{"formula": "Ga2Te3", "sg": "I41md", "case": "electrons", "xc": "r2SCAN + SOC", "remark": "The undoped crystal's own electrons and holes change the coefficient by 10 μV/K or more up to 10¹⁸ per cm³ at 900 K, and the second set's often at heavier doping and lower temperature too. Those values hang on the gap, and on giving electrons and holes the same relaxation time. r2SCAN usually makes a gap too narrow. HSE06 gives these bands a gap of 1.41 eV", "absolute Seebeck coefficient S(T = 600 K) at doping level N = 1e+18 cm⁻³ [uV/K]": -610, "absolute Seebeck coefficient S(T = 600 K) at doping level N = 1e+19 cm⁻³ [uV/K]": -413, "absolute Seebeck coefficient S(T = 600 K) at doping level N = 1e+20 cm⁻³ [uV/K]": -225, "absolute Seebeck coefficient S(T = 600 K) at doping level N = 1e+21 cm⁻³ [uV/K]": -75}
{"formula": "DyTlSe2", "sg": "R-3m", "case": "positive charge carriers (holes)", "xc": "r2SCAN + SOC", "absolute Seebeck coefficient S(T = 600 K) at doping level N = 1e+18 cm⁻³ [uV/K]": 429, "absolute Seebeck coefficient S(T = 600 K) at doping level N = 1e+19 cm⁻³ [uV/K]": 238, "absolute Seebeck coefficient S(T = 600 K) at doping level N = 1e+20 cm⁻³ [uV/K]": 89}
{"formula": "ZnNdSbO", "sg": "P4/nmm", "case": "conduction electrons", "xc": "r2SCAN + SOC", "remark": "The undoped crystal's own electrons and holes change the coefficient by 10 μV/K or more up to 10¹⁹ per cm³ at 600 K and up to 10¹⁹ at 900 K, and the second set's often at heavier doping and lower temperature too. Those values hang on the gap, and on giving electrons and holes the same relaxation time. r2SCAN usually makes a gap too narrow. In the DFT code and without spin-orbit coupling, HSE06 gives these bands a gap of 0.83 eV", "absolute Seebeck coefficient S(T = 600 K) at doping level N = 1e+18 cm⁻³ [uV/K]": -146, "absolute Seebeck coefficient S(T = 600 K) at doping level N = 1e+19 cm⁻³ [uV/K]": -228, "absolute Seebeck coefficient S(T = 600 K) at doping level N = 1e+20 cm⁻³ [uV/K]": -92, "absolute Seebeck coefficient S(T = 600 K) at doping level N = 1e+21 cm⁻³ [uV/K]": -62}
{"formula": "silver nitrate", "sg": "R3c", "case": "conduction electrons", "xc": "HSE06 + SOC", "absolute Seebeck coefficient S(T = 600 K) at doping level N = 1e+18 cm⁻³ [uV/K]": -659, "absolute Seebeck coefficient S(T = 600 K) at doping level N = 1e+19 cm⁻³ [uV/K]": -461, "absolute Seebeck coefficient S(T = 600 K) at doping level N = 1e+20 cm⁻³ [uV/K]": -266, "absolute Seebeck coefficient S(T = 600 K) at doping level N = 1e+21 cm⁻³ [uV/K]": -99}
{"formula": "CsSmS2", "sg": "P63/mmc", "case": "holes", "xc": "r2SCAN + SOC", "absolute Seebeck coefficient S(T = 600 K) at doping level N = 1e+18 cm⁻³ [uV/K]": 691, "absolute Seebeck coefficient S(T = 600 K) at doping level N = 1e+19 cm⁻³ [uV/K]": 494, "absolute Seebeck coefficient S(T = 600 K) at doping level N = 1e+20 cm⁻³ [uV/K]": 300, "absolute Seebeck coefficient S(T = 600 K) at doping level N = 1e+21 cm⁻³ [uV/K]": 139}
{"formula": "Bi2Pd3S2", "sg": "C2/m", "case": "conduction electrons", "xc": "HSE06 + SOC", "absolute Seebeck coefficient S(T = 600 K) at doping level N = 1e+18 cm⁻³ [uV/K]": -9, "absolute Seebeck coefficient S(T = 600 K) at doping level N = 1e+19 cm⁻³ [uV/K]": -9, "absolute Seebeck coefficient S(T = 600 K) at doping level N = 1e+20 cm⁻³ [uV/K]": -9, "absolute Seebeck coefficient S(T = 600 K) at doping level N = 1e+21 cm⁻³ [uV/K]": -5}
{"formula": "BaTiO3", "sg": "P21/m", "case": "electrons", "xc": "r2SCAN + SOC", "absolute Seebeck coefficient S(T = 600 K) at doping level N = 1e+18 cm⁻³ [uV/K]": -748, "absolute Seebeck coefficient S(T = 600 K) at doping level N = 1e+19 cm⁻³ [uV/K]": -550, "absolute Seebeck coefficient S(T = 600 K) at doping level N = 1e+20 cm⁻³ [uV/K]": -352, "absolute Seebeck coefficient S(T = 600 K) at doping level N = 1e+21 cm⁻³ [uV/K]": -157}
{"formula": "Ba2MgAs2", "sg": "Cmc21", "case": "electrons", "xc": "HSE06 + SOC", "absolute Seebeck coefficient S(T = 600 K) at doping level N = 1e+18 cm⁻³ [uV/K]": -509, "absolute Seebeck coefficient S(T = 600 K) at doping level N = 1e+19 cm⁻³ [uV/K]": -314, "absolute Seebeck coefficient S(T = 600 K) at doping level N = 1e+20 cm⁻³ [uV/K]": -142, "absolute Seebeck coefficient S(T = 600 K) at doping level N = 1e+21 cm⁻³ [uV/K]": -59}
{"formula": "Ca2AsI", "sg": "R-3m", "case": "positive charge carriers (holes)", "xc": "r2SCAN + SOC", "absolute Seebeck coefficient S(T = 600 K) at doping level N = 1e+18 cm⁻³ [uV/K]": 658, "absolute Seebeck coefficient S(T = 600 K) at doping level N = 1e+19 cm⁻³ [uV/K]": 461, "absolute Seebeck coefficient S(T = 600 K) at doping level N = 1e+20 cm⁻³ [uV/K]": 280, "absolute Seebeck coefficient S(T = 600 K) at doping level N = 1e+21 cm⁻³ [uV/K]": 159}
{"formula": "ScBiAg2Se4", "sg": "P2/m", "case": "conduction electrons", "xc": "HSE06 + SOC", "absolute Seebeck coefficient S(T = 600 K) at doping level N = 1e+18 cm⁻³ [uV/K]": -562, "absolute Seebeck coefficient S(T = 600 K) at doping level N = 1e+19 cm⁻³ [uV/K]": -374, "absolute Seebeck coefficient S(T = 600 K) at doping level N = 1e+20 cm⁻³ [uV/K]": -217, "absolute Seebeck coefficient S(T = 600 K) at doping level N = 1e+21 cm⁻³ [uV/K]": -78}
{"formula": "In5AgSe8", "sg": "P-42m", "case": "conduction electrons", "xc": "r2SCAN + SOC", "remark": "The undoped crystal's own electrons and holes change the coefficient by 10 μV/K or more up to 10¹⁸ per cm³ at 900 K, and the second set's often at heavier doping and lower temperature too. Those values hang on the gap, and on giving electrons and holes the same relaxation time. r2SCAN usually makes a gap too narrow. HSE06 gives these bands a gap of 1.18 eV", "absolute Seebeck coefficient S(T = 600 K) at doping level N = 1e+18 cm⁻³ [uV/K]": -330, "absolute Seebeck coefficient S(T = 600 K) at doping level N = 1e+19 cm⁻³ [uV/K]": -154, "absolute Seebeck coefficient S(T = 600 K) at doping level N = 1e+20 cm⁻³ [uV/K]": -51}
{"formula": "Ca6GeO8", "sg": "Fm-3m", "case": "electrons", "xc": "HSE06 + SOC", "absolute Seebeck coefficient S(T = 600 K) at doping level N = 1e+18 cm⁻³ [uV/K]": -472, "absolute Seebeck coefficient S(T = 600 K) at doping level N = 1e+19 cm⁻³ [uV/K]": -277, "absolute Seebeck coefficient S(T = 600 K) at doping level N = 1e+20 cm⁻³ [uV/K]": -109}
{"formula": "zinc diphosphide", "sg": "Pna2_1", "case": "positive charge carriers (holes)", "xc": "HSE06 + SOC", "absolute Seebeck coefficient S(T = 600 K) at doping level N = 1e+18 cm⁻³ [uV/K]": 701, "absolute Seebeck coefficient S(T = 600 K) at doping level N = 1e+19 cm⁻³ [uV/K]": 504, "absolute Seebeck coefficient S(T = 600 K) at doping level N = 1e+20 cm⁻³ [uV/K]": 312, "absolute Seebeck coefficient S(T = 600 K) at doping level N = 1e+21 cm⁻³ [uV/K]": 153}
{"formula": "shannonite (dilead oxycarbonate)", "case": "positive charge carriers (holes)", "xc": "r2SCAN + SOC", "absolute Seebeck coefficient S(T = 600 K) at doping level N = 1e+18 cm⁻³ [uV/K]": 727, "absolute Seebeck coefficient S(T = 600 K) at doping level N = 1e+19 cm⁻³ [uV/K]": 529, "absolute Seebeck coefficient S(T = 600 K) at doping level N = 1e+20 cm⁻³ [uV/K]": 331, "absolute Seebeck coefficient S(T = 600 K) at doping level N = 1e+21 cm⁻³ [uV/K]": 143}
{"formula": "Cu2HgSnSe4", "sg": "Pmn21", "case": "electrons", "xc": "r2SCAN + SOC", "remark": "The undoped crystal's own electrons and holes change the coefficient by 10 μV/K or more up to 10¹⁸ per cm³ at 300 K, up to 10¹⁹ at 600 K and up to 10¹⁹ at 900 K, and the second set's often at heavier doping and lower temperature too. Those values hang on the gap, and on giving electrons and holes the same relaxation time. r2SCAN can close a real gap", "absolute Seebeck coefficient S(T = 600 K) at doping level N = 1e+18 cm⁻³ [uV/K]": -69, "absolute Seebeck coefficient S(T = 600 K) at doping level N = 1e+19 cm⁻³ [uV/K]": -84, "absolute Seebeck coefficient S(T = 600 K) at doping level N = 1e+20 cm⁻³ [uV/K]": -66}
{"formula": "orthorhombic germanium disulfide", "sg": "Fdd2", "case": "conduction electrons", "xc": "HSE06 + SOC", "absolute Seebeck coefficient S(T = 600 K) at doping level N = 1e+18 cm⁻³ [uV/K]": -697, "absolute Seebeck coefficient S(T = 600 K) at doping level N = 1e+19 cm⁻³ [uV/K]": -499, "absolute Seebeck coefficient S(T = 600 K) at doping level N = 1e+20 cm⁻³ [uV/K]": -302, "absolute Seebeck coefficient S(T = 600 K) at doping level N = 1e+21 cm⁻³ [uV/K]": -123}
{"formula": "WInBiO6", "sg": "P-31c", "case": "positive charge carriers (holes)", "xc": "r2SCAN + SOC", "absolute Seebeck coefficient S(T = 600 K) at doping level N = 1e+18 cm⁻³ [uV/K]": 505, "absolute Seebeck coefficient S(T = 600 K) at doping level N = 1e+19 cm⁻³ [uV/K]": 309, "absolute Seebeck coefficient S(T = 600 K) at doping level N = 1e+20 cm⁻³ [uV/K]": 138, "absolute Seebeck coefficient S(T = 600 K) at doping level N = 1e+21 cm⁻³ [uV/K]": 68}
{"formula": "ZnBa3O4", "sg": "R-3c", "case": "conduction electrons", "xc": "HSE06 + SOC", "absolute Seebeck coefficient S(T = 600 K) at doping level N = 1e+18 cm⁻³ [uV/K]": -632, "absolute Seebeck coefficient S(T = 600 K) at doping level N = 1e+19 cm⁻³ [uV/K]": -434, "absolute Seebeck coefficient S(T = 600 K) at doping level N = 1e+20 cm⁻³ [uV/K]": -239, "absolute Seebeck coefficient S(T = 600 K) at doping level N = 1e+21 cm⁻³ [uV/K]": -74}
{"formula": "magnesium tin nitride", "sg": "Pna2_1", "case": "positive charge carriers (holes)", "xc": "r2SCAN + SOC", "absolute Seebeck coefficient S(T = 600 K) at doping level N = 1e+18 cm⁻³ [uV/K]": 687, "absolute Seebeck coefficient S(T = 600 K) at doping level N = 1e+19 cm⁻³ [uV/K]": 489, "absolute Seebeck coefficient S(T = 600 K) at doping level N = 1e+20 cm⁻³ [uV/K]": 300, "absolute Seebeck coefficient S(T = 600 K) at doping level N = 1e+21 cm⁻³ [uV/K]": 152}
{"formula": "Rb2HgO2", "sg": "I4/mmm", "case": "holes", "xc": "r2SCAN + SOC", "absolute Seebeck coefficient S(T = 600 K) at doping level N = 1e+18 cm⁻³ [uV/K]": 803, "absolute Seebeck coefficient S(T = 600 K) at doping level N = 1e+19 cm⁻³ [uV/K]": 605, "absolute Seebeck coefficient S(T = 600 K) at doping level N = 1e+20 cm⁻³ [uV/K]": 409, "absolute Seebeck coefficient S(T = 600 K) at doping level N = 1e+21 cm⁻³ [uV/K]": 225}
{"formula": "thulium oxysulfide", "sg": "P-3m1", "case": "positive charge carriers (holes)", "xc": "HSE06", "absolute Seebeck coefficient S(T = 600 K) at doping level N = 1e+18 cm⁻³ [uV/K]": 688, "absolute Seebeck coefficient S(T = 600 K) at doping level N = 1e+19 cm⁻³ [uV/K]": 489, "absolute Seebeck coefficient S(T = 600 K) at doping level N = 1e+20 cm⁻³ [uV/K]": 292, "absolute Seebeck coefficient S(T = 600 K) at doping level N = 1e+21 cm⁻³ [uV/K]": 104}
{"formula": "AlInAs2", "sg": "R3m", "case": "conduction electrons", "xc": "r2SCAN + SOC", "absolute Seebeck coefficient S(T = 600 K) at doping level N = 1e+18 cm⁻³ [uV/K]": -284, "absolute Seebeck coefficient S(T = 600 K) at doping level N = 1e+19 cm⁻³ [uV/K]": -138, "absolute Seebeck coefficient S(T = 600 K) at doping level N = 1e+20 cm⁻³ [uV/K]": -114}
{"formula": "SnScAgS4", "sg": "Imma", "case": "positive charge carriers (holes)", "xc": "HSE06 + SOC", "absolute Seebeck coefficient S(T = 600 K) at doping level N = 1e+18 cm⁻³ [uV/K]": 664, "absolute Seebeck coefficient S(T = 600 K) at doping level N = 1e+19 cm⁻³ [uV/K]": 467, "absolute Seebeck coefficient S(T = 600 K) at doping level N = 1e+20 cm⁻³ [uV/K]": 276, "absolute Seebeck coefficient S(T = 600 K) at doping level N = 1e+21 cm⁻³ [uV/K]": 120}
{"formula": "Mg2GeS4", "sg": "Pnma", "case": "positive charge carriers (holes)", "xc": "r2SCAN + SOC", "absolute Seebeck coefficient S(T = 600 K) at doping level N = 1e+18 cm⁻³ [uV/K]": 714, "absolute Seebeck coefficient S(T = 600 K) at doping level N = 1e+19 cm⁻³ [uV/K]": 516, "absolute Seebeck coefficient S(T = 600 K) at doping level N = 1e+20 cm⁻³ [uV/K]": 324, "absolute Seebeck coefficient S(T = 600 K) at doping level N = 1e+21 cm⁻³ [uV/K]": 155}
{"formula": "Zr2Pd2InBi", "sg": "I-42d", "case": "holes", "xc": "r2SCAN + SOC", "remark": "The undoped crystal's own electrons and holes change the coefficient by 10 μV/K or more up to 10¹⁹ per cm³ at 600 K and up to 10²⁰ at 900 K, and the second set's often at heavier doping and lower temperature too. Those values, of which some even have their sign reversed, hang on the gap, and on giving electrons and holes the same relaxation time. HSE06 gives these bands a gap of 0.56 eV", "absolute Seebeck coefficient S(T = 600 K) at doping level N = 1e+18 cm⁻³ [uV/K]": -6, "absolute Seebeck coefficient S(T = 600 K) at doping level N = 1e+19 cm⁻³ [uV/K]": 421, "absolute Seebeck coefficient S(T = 600 K) at doping level N = 1e+20 cm⁻³ [uV/K]": 294, "absolute Seebeck coefficient S(T = 600 K) at doping level N = 1e+21 cm⁻³ [uV/K]": 124}
{"formula": "barium metatantalate", "sg": "P-31m", "case": "positive charge carriers (holes)", "xc": "HSE06 + SOC", "absolute Seebeck coefficient S(T = 600 K) at doping level N = 1e+18 cm⁻³ [uV/K]": 628, "absolute Seebeck coefficient S(T = 600 K) at doping level N = 1e+19 cm⁻³ [uV/K]": 431, "absolute Seebeck coefficient S(T = 600 K) at doping level N = 1e+20 cm⁻³ [uV/K]": 246, "absolute Seebeck coefficient S(T = 600 K) at doping level N = 1e+21 cm⁻³ [uV/K]": 132}
{"formula": "perovskite holmium scandate", "case": "positive charge carriers (holes)", "xc": "r2SCAN + SOC", "absolute Seebeck coefficient S(T = 600 K) at doping level N = 1e+18 cm⁻³ [uV/K]": 711, "absolute Seebeck coefficient S(T = 600 K) at doping level N = 1e+19 cm⁻³ [uV/K]": 513, "absolute Seebeck coefficient S(T = 600 K) at doping level N = 1e+20 cm⁻³ [uV/K]": 320, "absolute Seebeck coefficient S(T = 600 K) at doping level N = 1e+21 cm⁻³ [uV/K]": 157}
{"formula": "SrCaZr2O6", "sg": "Cmmm", "case": "holes", "xc": "HSE06 + SOC", "absolute Seebeck coefficient S(T = 600 K) at doping level N = 1e+18 cm⁻³ [uV/K]": 745, "absolute Seebeck coefficient S(T = 600 K) at doping level N = 1e+19 cm⁻³ [uV/K]": 547, "absolute Seebeck coefficient S(T = 600 K) at doping level N = 1e+20 cm⁻³ [uV/K]": 354, "absolute Seebeck coefficient S(T = 600 K) at doping level N = 1e+21 cm⁻³ [uV/K]": 187}
{"formula": "Ag2SiSe3", "sg": "Cc", "case": "holes", "xc": "HSE06 + SOC", "absolute Seebeck coefficient S(T = 600 K) at doping level N = 1e+18 cm⁻³ [uV/K]": 725, "absolute Seebeck coefficient S(T = 600 K) at doping level N = 1e+19 cm⁻³ [uV/K]": 527, "absolute Seebeck coefficient S(T = 600 K) at doping level N = 1e+20 cm⁻³ [uV/K]": 329, "absolute Seebeck coefficient S(T = 600 K) at doping level N = 1e+21 cm⁻³ [uV/K]": 134}
{"formula": "AlHg2AgSe4", "sg": "I-42m", "case": "conduction electrons", "xc": "r2SCAN + SOC", "remark": "The undoped crystal's own electrons and holes change the coefficient by 10 μV/K or more up to 10¹⁸ per cm³ at 600 K and up to 10¹⁸ at 900 K, and the second set's often at heavier doping and lower temperature too. Those values hang on the gap, and on giving electrons and holes the same relaxation time. r2SCAN usually makes a gap too narrow. HSE06 gives these bands a gap of 0.93 eV", "absolute Seebeck coefficient S(T = 600 K) at doping level N = 1e+18 cm⁻³ [uV/K]": -237, "absolute Seebeck coefficient S(T = 600 K) at doping level N = 1e+19 cm⁻³ [uV/K]": -105}
{"formula": "AlAgP2S6", "sg": "C2", "case": "conduction electrons", "xc": "HSE06 + SOC", "absolute Seebeck coefficient S(T = 600 K) at doping level N = 1e+18 cm⁻³ [uV/K]": -478, "absolute Seebeck coefficient S(T = 600 K) at doping level N = 1e+19 cm⁻³ [uV/K]": -284, "absolute Seebeck coefficient S(T = 600 K) at doping level N = 1e+20 cm⁻³ [uV/K]": -125, "absolute Seebeck coefficient S(T = 600 K) at doping level N = 1e+21 cm⁻³ [uV/K]": -95}
{"formula": "ScCuCaTe3", "sg": "P2_1/m", "case": "positive charge carriers (holes)", "xc": "r2SCAN + SOC", "remark": "The undoped crystal's own electrons and holes change the coefficient by 10 μV/K or more up to 10¹⁹ per cm³ at 600 K and up to 10²⁰ at 900 K, and the second set's often at heavier doping and lower temperature too. Those values, of which some even have their sign reversed, hang on the gap, and on giving electrons and holes the same relaxation time. r2SCAN usually makes a gap too narrow. HSE06 gives these bands a gap of 0.70 eV", "absolute Seebeck coefficient S(T = 600 K) at doping level N = 1e+18 cm⁻³ [uV/K]": 40, "absolute Seebeck coefficient S(T = 600 K) at doping level N = 1e+19 cm⁻³ [uV/K]": 252, "absolute Seebeck coefficient S(T = 600 K) at doping level N = 1e+20 cm⁻³ [uV/K]": 168, "absolute Seebeck coefficient S(T = 600 K) at doping level N = 1e+21 cm⁻³ [uV/K]": 52}